crystal	symmetry	functional	ratio of the two largest principal plasma energies (smaller/larger)	fraction of incident solar radiation absorbed by a flat surface [%]	quasi-static Q_LSPR (−ε_1/ε_2) at 1550 nm	reflectance R at λ = 1550 nm [%]	polarization-dependent reflectance difference (1550 nm) [points]
Zr5Ga4	P63/mcm	r2SCAN meta-GGA	0.46	45	0.27	66	20